[AMSET without the carriers' screening of phonons (r2SCAN's bands fitted to HSE06's, with spin-orbit coupling)] monoclinic Pb3(AsO4)2 (lead(II) arsenate) (space group #14), temperature: 900, bands: hse06, carriers: electrons, doping: 19: S (AMSET, n_e = 10¹⁹ cm⁻³, T = 900 K) = -598 μV K⁻¹, (S²σ)_max (n-type, T = 900 K, AMSET) = 2.0 μW/(cm K²), n-type PF_max at 900 K (AMSET, best axis) = 3.4 μW/(cm K²), AMSET n-type PF_best/PF_worst at 900 K and the optimal doping for the best axis = 3.6, maximum n-type thermoelectric figure of merit at 900 K for an assumed κ_L = 0.17
[AMSET without the carriers' screening of phonons (r2SCAN's bands fitted to HSE06's, with spin-orbit coupling)] rhombohedral Lu6MoO12 (space group R-3), temperature: 900, bands: hse06, carriers: electrons, doping: 19: S (AMSET, n_e = 10¹⁹ cm⁻³, T = 900 K) = -615 μV K⁻¹, (S²σ)_max (n-type, T = 900 K, AMSET) = 0.3 μW/(cm K²), n-type PF_max at 900 K (AMSET, best axis) = 0.5 μW/(cm K²), AMSET n-type PF_best/PF_worst at 900 K and the optimal doping for the best axis = 1.9, maximum n-type thermoelectric figure of merit at 900 K for an assumed κ_L = 0.03